AlCa2Sn [P21/m, no. 11] was studied in r²SCAN, where its distance to the convex hull equals 63 meV/atom, its crystal binding energy relative to isolated atoms equals 3.30 eV atom⁻¹, its DOS at E_F equals 0.39 per eV per atom, its γ_bare equals 3.68 mJ/(mol K²), its density equals 3.19 g/cc and its SOC-corrected formation energy equals -0.549 eV atom⁻¹. Within r²SCAN, half-Heusler BiCuMg is found to have a distance to the convex hull of 29 meV/atom, a crystal binding energy relative to isolated atoms of 2.78 eV atom⁻¹, a DOS at E_F of 0.15 per eV per atom, a γ_bare of 1.05 mJ/(mol K²), a density of 7.66 g/cc and a SOC-corrected formation energy of -0.120 eV atom⁻¹. Within r²SCAN, Mg3TiPd4 [P4/mmm] is found to have a distance to the convex hull of 7 meV/atom, a crystal binding energy relative to isolated atoms of 3.95 eV atom⁻¹, a DOS at E_F of 0.60 per eV per atom, a γ_bare of 11.28 mJ/(mol K²) and a density of 7.15 g/cc. Al2Pd3 [P63/mmc, no. 194] was studied in r²SCAN, where its distance to the convex hull equals 159 meV/atom, its crystal binding energy relative to isolated atoms equals 4.60 eV atom⁻¹, its DOS at E_F equals 0.23 per eV per atom, its γ_bare equals 2.70 mJ/(mol K²) and its density equals 7.66 g/cc.